compound, method, remark, longitudinal-optical (LO) phonon frequency at the Brillouin zone center [cm^-1]
orthorhombic YFeO3, RPBE, the highest of several in any direction, 543